First-principles data

monoclinic CaMg2F6 (C2/m) by r²SCAN => highest polar LO phonon frequency 623 cm-1
K4Ru(NO2)6 (R-3) by r²SCAN => highest polar LO phonon frequency 1389 cm-1
KNaNdTaO5 (P4/nmm) by r²SCAN => highest polar LO phonon frequency 850 cm-1
Rb2Sn(IO3)6 (R-3) by r²SCAN => highest polar LO phonon frequency 834 cm-1